{"compound": "tetragonal AgIn5Te8", "space_group": "P-42m", "system": "(101) face, 2 Te termination above 2 In, from the bulk band edges", "method": "HSE", "surface ionisation energy [eV]": 5.6}
{"compound": "trigonal ScWReO8", "space_group": "P3m1", "method": "r²SCAN + spin-orbit coupling", "spin splitting of the valence band [meV]": 0.00, "magnitude of the conduction-band spin splitting [meV]": 0.00}
{"compound": "VS2/single-layer GaTe contact", "method": "r²SCAN+rVV10", "unrelaxed separation energy per unit area [J/m2]": 0.275, "interlayer distance [Å]": 3.44, "contact work function [eV]": 5.67, "vacuum level with the sheet relative to that without it [eV]": -0.578}
{"compound": "Ba2CdAs2", "space_group": "Cmc21", "method": "r²SCAN+rVV10 and r²SCAN", "wavenumber of the most intense Raman band [cm-1]": 80, "percentage of the total Raman spectral area in the strongest line": 22, "Raman scattering efficiency S of the strongest mode [×10⁻⁹ per cm per sr]": 1300, "differential Raman cross section per unit volume summed over all lines [×10⁻⁹ per cm per sr]": 6200, "isotropic average of the electronic dielectric tensor": 9.44}
{"compound": "orthorhombic VSbO4", "space_group": "Pnna", "method": "r²SCAN", "Sb quadrupolar coupling magnitude [MHz]": 424, "highest pure quadrupole resonance frequency of antimony [MHz]": 125}
{"compound": "triclinic PdPt2Te2", "space_group": "P-1", "method": "r²SCAN", "Pd 4d electron count per atom (filled states)": 9.3, "normalized first moment of the occupied Pd 4d projected density of states about E_F [eV]": -3.34, "Pt 5d electron count per atom (filled states)": 9.0, "normalized first moment of the occupied Pt 5d projected density of states about E_F [eV]": -3.33, "Te 5s electron count per atom (filled states)": 1.8, "normalized first moment of the occupied Te 5s projected density of states about E_F [eV]": -12.39}
{"compound": "Y4Fe3Al16", "space_group": "P4/mmm", "method": "r²SCAN", "mean net atomic charge of Y from Bader analysis [e]": 1.38, "mean net atomic charge of Fe from Bader analysis [e]": -3.05, "mean net atomic charge of Al from Bader analysis [e]": 0.23}
{"compound": "monoclinic Mg2Cu4Zn3", "space_group": "C2/m", "method": "r²SCAN", "computed VBM–CBM gap [eV]": 0.0}
{"compound": "monoclinic Nb2NiBi", "space_group": "P21/m", "method": "GGA-PBEsol", "DOS within ~0.2 eV of E_F [states/eV per atom]": 0.835}
{"compound": "NaMn(SCN)3·3H2O", "space_group": "P-3", "method": "r²SCAN+rVV10", "square root of the per-axis mean-square displacement (MSD) of Na at 298 K [Å]": 0.187, "square root of the per-axis mean-square displacement (MSD) of Mn at 298 K [Å]": 0.149, "square root of the per-axis mean-square displacement (MSD) of C at 298 K [Å]": 0.149, "square root of the per-axis mean-square displacement (MSD) of O at 298 K [Å]": 0.185, "square root of the per-axis mean-square displacement (MSD) of N at 298 K [Å]": 0.174, "square root of the per-axis mean-square displacement (MSD) of H at 298 K [Å]": 0.249}
{"compound": "monoclinic Ba2MgSi2O7", "system": "Al substitutional on Mg", "method": "r²SCAN with HSE06 band edges", "unpaired-spin count for q = +1": 0.00, "unpaired-spin count for q = 0": 1, "unpaired-spin count for q = -1": 0.00}
{"compound": "monoclinic RbK3Cu2As2", "space_group": "Pm", "method": "r²SCAN+rVV10 shifted to the HSE06 gap", "index of refraction at 589 nm along a principal axis tilted 35° from a": 2.51, "index of refraction at 589 nm for light polarized 51° from the c-axis": 2.97, "refractive index n along [010] at λ = 589 nm": 3.28}
{"compound": "triclinic C10H12FeN6O2PdS4", "space_group": "P-1", "system": "(10-1) face, N (out of CHN) termination above a half-occupied layer of H, a half-occupied layer of C, H, C, H (out of CHN), HS and O, from the bulk band edges", "method": "r²SCAN+rVV10", "surface electron affinity [eV]": 4.5}
{"compound": "monoclinic BaCo(SeO3)2", "space_group": "C2/c", "method": "r²SCAN+U", "mean net atomic charge of Ba from Bader analysis [e]": 1.70, "mean net atomic charge of Co from Bader analysis [e]": 1.37, "mean net atomic charge of Se from Bader analysis [e]": 2.02, "mean net atomic charge of O from Bader analysis [e]": -1.19}
{"compound": "monoclinic RbAgRuCl6", "space_group": "C2", "method": "HSE", "computed minimum direct band gap [eV]": 1.47}
{"compound": "hexagonal TlGaSSe", "space_group": "P63mc", "method": "PET-MAD-S 1.6+D3(BJ) (machine-learned potential)", "isotropic shear modulus μ (Hill approximation) [GPa]": 17.01, "polycrystalline Young's modulus (Hill) [GPa]": 43.00, "second-order elastic constant C11 [GPa]": 71.85, "second-order elastic constant C12 [GPa]": 22.79, "second-order elastic constant C13 [GPa]": 13.91, "second-order elastic constant C33 [GPa]": 41.30}